DFT results

Q: What does r2SCAN shifted to the HSE06 gap give for CaGaF5 (C2/c)?
A: The refractive index in the long-wavelength limit is 1.41, the optical dielectric constant is 2.00, the index of refraction at 589 nm is 1.42, the long-wavelength birefringence is 0.007, the Δn at 589 nm is 0.007 and the Abbe number is 100.

Task: estimate the r2SCAN+U shifted to the HSE06 gap result for Cu3Fe4LuO12 (Im-3).
Answer: refractive index in the long-wavelength limit 2.86, optical dielectric constant 8.16, index of refraction at 589 nm 4.19, direct absorption edge (α = 1 μm⁻¹) 2.04 eV, theoretical absorption onset energy minus bandgap 0.00 eV and direct absorption edge (α = 10 μm⁻¹) 2.17 eV

Task: estimate the r2SCAN+rVV10 shifted to the HSE06 gap result for Er(IO3)3·2H2O (P-1).
Answer: refractive index in the long-wavelength limit 1.93, optical dielectric constant 3.71, index of refraction at 589 nm 1.97, long-wavelength birefringence 0.080, Δn at 589 nm 0.091 and Abbe number 32

Task: estimate the r2SCAN+rVV10 shifted to the HSE06 gap result for CeK3Pu2Se6 (C2/m).
Answer: refractive index in the long-wavelength limit 2.17, optical dielectric constant 4.71, index of refraction at 589 nm 2.28, long-wavelength birefringence 0.194, Δn at 589 nm 0.284 and direct absorption edge (α = 1 μm⁻¹) 2.29 eV

Task: estimate the r2SCAN shifted to the HSE06 gap result for N8Pm3Sm5 (R-3m).
Answer: refractive index in the long-wavelength limit 3.64, optical dielectric constant 13.2, index of refraction at 589 nm 2.73, long-wavelength birefringence 0.001, Δn at 589 nm 0.003 and direct absorption edge (α = 1 μm⁻¹) 0.74 eV

Task: estimate the r2SCAN+U shifted to the HSE06 gap result for Co2F7K2 (Ama2).
Answer: refractive index in the long-wavelength limit 1.55, optical dielectric constant 2.41, index of refraction at 589 nm 1.58, long-wavelength birefringence 0.041, Δn at 589 nm 0.037 and direct absorption edge (α = 1 μm⁻¹) 3.24 eV

Task: estimate the r2SCAN shifted to the HSE06 gap result for BiNa3O3 (I-43m).
Answer: refractive index in the long-wavelength limit 1.89, optical dielectric constant 3.56, index of refraction at 589 nm 1.96, Abbe number 16, direct absorption edge (α = 1 μm⁻¹) 4.18 eV and theoretical absorption onset energy minus bandgap 0.05 eV

Q: What does r2SCAN+rVV10 shifted to the HSE06 gap give for ordered Cd0.5Zn0.5Te (Cm)?
A: The refractive index in the long-wavelength limit is 2.69, the optical dielectric constant is 7.23, the index of refraction at 589 nm is 3.03, the long-wavelength birefringence is 0.027, the Δn at 589 nm is 0.065 and the direct absorption edge (α = 1 μm⁻¹) is 1.93 eV.

Task: estimate the r2SCAN+U shifted to the HSE06 gap result for Cr3O16RuSr8 (I422).
Answer: refractive index in the long-wavelength limit 2.25, optical dielectric constant 5.06, index of refraction at 589 nm 2.54, long-wavelength birefringence 0.097, Δn at 589 nm 0.255 and direct absorption edge (α = 1 μm⁻¹) 2.05 eV

Q: What does r2SCAN shifted to the HSE06 gap with spin–orbit coupling give for Cl3H2Tl (C2/c)?
A: The refractive index in the long-wavelength limit is 1.82, the optical dielectric constant is 3.31, the index of refraction at 589 nm is 1.86, the long-wavelength birefringence is 0.115, the Δn at 589 nm is 0.121 and the Abbe number is 27.

Q: What does r2SCAN+rVV10 shifted to the HSE06 gap give for LiAg2PdBr6 (P1)?
A: The refractive index in the long-wavelength limit is 2.62, the optical dielectric constant is 6.87, the index of refraction at 589 nm is 2.30, the long-wavelength birefringence is 0.150, the Δn at 589 nm is 0.697 and the direct absorption edge (α = 1 μm⁻¹) is 1.32 eV.

Q: What does r2SCAN+rVV10 shifted to the HSE06 gap give for Ca(H2SO4)2(HSO4)2 (P-1)?
A: The refractive index in the long-wavelength limit is 1.53, the optical dielectric constant is 2.34, the index of refraction at 589 nm is 1.54, the long-wavelength birefringence is 0.062, the Δn at 589 nm is 0.064 and the Abbe number is 87.

Q: What does r2SCAN+rVV10 shifted to the HSE06 gap give for Ca3S7Sn2 (P6_3)?
A: The refractive index in the long-wavelength limit is 2.22, the optical dielectric constant is 4.92, the index of refraction at 589 nm is 2.32, the long-wavelength birefringence is 0.097, the Δn at 589 nm is 0.111 and the direct absorption edge (α = 1 μm⁻¹) is 3.10 eV.

Task: estimate the r2SCAN shifted to the HSE06 gap with spin–orbit coupling result for Ba8Bi4H2O (I4/mmm).
Answer: refractive index in the long-wavelength limit 3.12, optical dielectric constant 9.72, index of refraction at 589 nm 3.63, long-wavelength birefringence 0.142, Δn at 589 nm 0.284 and direct absorption edge (α = 1 μm⁻¹) 0.65 eV

Q: What does r2SCAN shifted to the HSE06 gap give for C2LiO6Yb (C2/c)?
A: The refractive index in the long-wavelength limit is 1.74, the optical dielectric constant is 3.03, the index of refraction at 589 nm is 1.78, the long-wavelength birefringence is 0.214, the Δn at 589 nm is 0.251 and the Abbe number is 21.

Task: estimate the r2SCAN shifted to the HSE06 gap result for half-Heusler AsLiMg.
Answer: refractive index in the long-wavelength limit 2.64, optical dielectric constant 6.97, index of refraction at 589 nm 2.90, direct absorption edge (α = 1 μm⁻¹) 2.53 eV, theoretical absorption onset energy minus bandgap 0.59 eV and direct absorption edge (α = 10 μm⁻¹) 3.50 eV